Calculated properties

crystal & symmetry & system & functional & remark & result \\
\hline
InGa$_{5}$Al & P4/mmm & - & DFT (r2SCAN) & - & Al NQCC (absolute value) 0.508 MHz; highest Al NQR frequency 0.152 MHz \\
C$_{13}$H$_{13}$N$_{3}$O$_{5}$ & P-1 & - & r²SCAN+rVV10 & - & valence-band separation E$_{v1}$ − E$_{v2}$ 0.02 eV \\
NaRhBi & P4/nmm & - & DFT (r2SCAN) & - & shear modulus 15 GPa; Young modulus 40 GPa \\
CuIn$_{3}$Sb$_{2}$Te$_{2}$ & P-4m2 & -1% axial strain in the [100] direction & PET-OMAD-S (machine-learned potential) & - & strain-induced change in total energy 0.512 meV atom⁻¹; uniaxial stress σ (positive in tension) -0.514 GPa \\
TaWB$_{2}$ & Pmmn & - & DFT (r2SCAN) & - & net spin moment 0.00 μB per atom \\
Li$_{16}$Nb$_{2}$ON$_{8}$ & R-3 & - & DFT (r2SCAN) & - & first-neighbor distance r(Nb–N) 1.95 angstrom; first-neighbor distance r(Li–O) 1.96 angstrom; first-neighbor distance r(Li–N) 2.02 angstrom \\
BaBi2O6 & Fddd & - & DFT (r2SCAN) & - & electron band mass 0.49 m_0 \\
Zn$_{2}$FeV$_{3}$O$_{8}$ & R-3m & - & r²SCAN+U and HSE06 & - & high-frequency dielectric constant 4.76; ε$_{0}$ − ε$_{∞}$ 7.91; refractive index (RI) 2.18; optical anisotropy Δn 0.010; normal-incidence reflectivity from ε$_{∞}$ 0.138; electronic polarizability 19.8 Å³ per formula unit \\
AgPdAuF$_{6}$ & P4$_{2}$nm & hole carriers & r²SCAN with spin–orbit coupling & The undoped crystal's own electrons and holes change the coefficient by 10 μV/K or more up to 10¹⁸ per cm³ at 300 K, up to 10²⁰ at 600 K and up to 10²¹ at 900 K, and the second set's often at heavier doping and lower temperature too. Those values, of which some even have their sign reversed, hang on the gap, and on giving electrons and holes the same relaxation time. r2SCAN usually makes a gap too narrow. HSE06 gives these bands a gap of 1.04 eV; The holes are so heavy that they may hop rather than move in bands, which the calculation assumes & Seebeck coefficient (1e+18 cm⁻³ doping, 900 K) -268 μV K⁻¹; Seebeck coefficient (1e+19 cm⁻³ doping, 900 K) -261 μV K⁻¹; Seebeck coefficient (1e+20 cm⁻³ doping, 900 K) -158 μV K⁻¹; Seebeck coefficient (1e+21 cm⁻³ doping, 900 K) 220 μV K⁻¹ \\
chalcopyrite-type zinc tin antimonide & - & +3.6% (001) biaxial strain & AM05 & - & volume 32.4 Å³ per atom \\
antimony orthophosphate & P2$_{1}$/m & hole carriers & HSE06 with spin–orbit coupling & - & Seebeck coefficient (1e+18 cm⁻³ doping, 300 K) 559 μV K⁻¹; Seebeck coefficient (1e+19 cm⁻³ doping, 300 K) 362 μV K⁻¹; Seebeck coefficient (1e+20 cm⁻³ doping, 300 K) 176 μV K⁻¹; Seebeck coefficient (1e+21 cm⁻³ doping, 300 K) 58 μV K⁻¹ \\
Hg$_{2}$ZnSTe$_{2}$ & Cm & selenium at the tellurium position (Se$_{\mathrm{Te}}$) (site 2 of 4), 1 out of 12 & DFT-PBEsol & - & theoretical energy gap between occupied and unoccupied states 0.000 eV \\